1. NbCrC2 (R-3m): PBEsol formation enthalpy -0.21 eV atom⁻¹
2. trigonal AlGeO3 (P-31m), v_Al center: r²SCAN with HSE06 band edges PL FWHM (300 K, electron capture, initial charge -2) 0.62 eV
3. Rb4ScNp3Te8 (R-3m): r²SCAN+rVV10 energy above hull (E_hull) 11 meV/atom, E_coh 4.08 eV atom⁻¹, ρ_calc 5.85 g cm⁻³, heat of formation with spin-orbit effects included -1.385 eV atom⁻¹
4. orthorhombic Ca2Pb4Te3Se3 (Pmmn), superlattice with a 2 + 2 repeat: HSE06 calculated E_g 1.38 eV
5. monoclinic Pd8SbAs2 (C2/m): r2SCAN formation enthalpy -0.38 eV atom⁻¹
6. tetragonal Ag3BiSe4 (I-42m), (001) plane strained biaxially by -2.4%: vdW-DF-cx calculated E_g 0.00 eV
7. monoclinic C28H10F8Se4 (P21/c), in the C28H10F8S4 lattice: optB88-vdW calculated smallest valence-to-conduction band gap at the same k-point 1.668 eV
8. amorphous Zr75La17Hf8 oxide: r2SCAN (remark: a learned potential made the glass) ε_s 23.567